Compound & Space group & Case & Theory & Result \\
\hline
In2GaAsSb2 & P3m1, No. 156 & +1.5% biaxial strain in the (0001) plane & r2SCAN & wavenumber of the lowest-lying optical phonon at the Brillouin zone centre (negative if imaginary) 25.90 cm^-1 \\
Sr2Pd12P7 & P-3, No. 147 & - & r2SCAN & worst-axis ρ0λ 27.4 ×10⁻¹⁶ Ω m² \\
AlVO4 & Cmmm & - & a learned potential, harmonic, on a structure that the potential relaxed and DFT didn't & frequency of the softest zone-centre optic mode with a machine-learning interatomic potential (negative when imaginary) -510 cm^-1; MLIP highest zone-center phonon frequency without the non-analytical correction 837 cm^-1; MLIP-predicted frequency of the softest cell-doubling mode (negative for an unstable mode) -495 cm^-1; largest imaginary phonon frequency from a machine-learning potential (given as negative, 0 if none) -510 cm^-1; highest phonon frequency from a machine-learned interatomic potential 882 cm^-1 \\
PbBrF(001) [P4/nmm] with a SiGe(110) [F-43m] overlayer & - & - & r2SCAN+rVV10 with HSE06 band edges & Ev(SiGe) - Ev(PbBrF) 2.52 eV \\